First-principles data

r2SCAN gives Ru₂AlGe (Pmma, No. 51) a position of the reflectivity dip of 700 nm and a reflectance at the dip minimum of 23 %.
r²SCAN+rVV10 predicts that CsZnSbTe₃ (Cmcm, No. 63) has a position of the reflectivity dip of 440 nm and a reflectance at the dip minimum of 39 %.
r2SCAN predicts that Li2Cd5O5 (C2/m) has a position of the reflectivity dip of 650 nm and a reflectance at the dip minimum of 19 %.
r2SCAN gives La₂ScAu₃Al₄ (P4̄m2, No. 115) a position of the reflectivity dip of 550 nm and a reflectance at the dip minimum of 49 %.
r2SCAN predicts that Hf₅Ge₃P (P6₃/mcm, No. 193) has a position of the reflectivity dip of 610 nm and a reflectance at the dip minimum of 49 %.
r2SCAN gives La₂Pd₄Ge₃Si (P4̄m2, No. 115) a position of the reflectivity dip of 400 nm and a reflectance at the dip minimum of 33 %.
r2SCAN predicts that Ba3Pd4Al7 (C2/m) has a position of the reflectivity dip of 470 nm and a reflectance at the dip minimum of 40 %.
r2SCAN gives Ca₇Ga₃N₂ (Cmmm, No. 65) a position of the reflectivity dip of 590 nm and a reflectance at the dip minimum of 35 %.
r2SCAN gives Hf₃NiRh₂Ga₃ (P6̄2m, No. 189) a position of the reflectivity dip of 530 nm and a reflectance at the dip minimum of 49 %.
r2SCAN predicts that Mg2Cu5Zn5 (Pmmm) has a position of the reflectivity dip of 410 nm and a reflectance at the dip minimum of 52 %.
r2SCAN predicts that ScZrAu₂Ga₂ (P6̄m2, No. 187) has a position of the reflectivity dip of 400 nm and a reflectance at the dip minimum of 43 %.
r2SCAN predicts that Mn₂RhGe (F4̄3m, No. 216) has a position of the reflectivity dip of 590 nm and a reflectance at the dip minimum of 41 %.
r²SCAN+rVV10 gives La₆YTe₈ (Fm3̄m, No. 225) a position of the reflectivity dip of 560 nm and a reflectance at the dip minimum of 13 %.
r2SCAN gives AgZn₃ (P6₃/mmc, No. 194) a position of the reflectivity dip of 720 nm and a reflectance at the dip minimum of 49 %.
r²SCAN+rVV10 gives BaAg₂BiSb (P4/nmm, No. 129) a position of the reflectivity dip of 720 nm and a reflectance at the dip minimum of 32 %.
r2SCAN gives Sr₃CaCu (Pm3̄m, No. 221) a position of the reflectivity dip of 430 nm and a reflectance at the dip minimum of 42 %.
r2SCAN predicts that Ti₂MnPt (P4/mmm, No. 123) has a position of the reflectivity dip of 480 nm and a reflectance at the dip minimum of 40 %.
r2SCAN gives Ni₄AuS₈ (F4̄3m, No. 216) a position of the reflectivity dip of 510 nm and a reflectance at the dip minimum of 38 %.
r2SCAN gives Cu₃Al (I4/mmm, No. 139) a position of the reflectivity dip of 550 nm and a reflectance at the dip minimum of 35 %.
r2SCAN gives SrMgRh (I4/mmm) a position of the reflectivity dip of 460 nm and a reflectance at the dip minimum of 43 %.
r²SCAN+rVV10 gives Ba₂AgAu₃Bi₄ (P4̄m2, No. 115) a position of the reflectivity dip of 470 nm and a reflectance at the dip minimum of 46 %.
r2SCAN gives Sc₄Pt₂Ag₃ (P3̄m1, No. 164) a position of the reflectivity dip of 420 nm and a reflectance at the dip minimum of 32 %.
r2SCAN gives SrAcZn₂ (Fm3̄m, No. 225) a position of the reflectivity dip of 690 nm and a reflectance at the dip minimum of 58 %.
r²SCAN+U gives CuMg6CoO8 (P4/mmm) a position of the reflectivity dip of 500 nm and a reflectance at the dip minimum of 5 %.
r2SCAN predicts that SmRuGe (Pnma, No. 62) has a position of the reflectivity dip of 550 nm and a reflectance at the dip minimum of 43 %.
r2SCAN gives ScPd₇ (Fm3̄m, No. 225) a position of the reflectivity dip of 530 nm and a reflectance at the dip minimum of 55 %.
r2SCAN predicts that LaHfIr₂Al (I4̄m2, No. 119) has a position of the reflectivity dip of 610 nm and a reflectance at the dip minimum of 43 %.
r²SCAN+rVV10 gives Dy4Sb3 (I-43d) a position of the reflectivity dip of 570 nm and a reflectance at the dip minimum of 33 %.
r²SCAN+U predicts that Sr₃FeGe₂O₉ (P3̄m1, No. 164) has a position of the reflectivity dip of 700 nm and a reflectance at the dip minimum of 6 %.
r2SCAN predicts that CrMnFeAs (F4̄3m, No. 216) has a position of the reflectivity dip of 510 nm and a reflectance at the dip minimum of 46 %.
r2SCAN gives Y₂NiTe (Cmcm, No. 63) a position of the reflectivity dip of 440 nm and a reflectance at the dip minimum of 32 %.
r2SCAN gives AgAuTe₂ (P4/mmm, No. 123) a position of the reflectivity dip of 580 nm and a reflectance at the dip minimum of 35 %.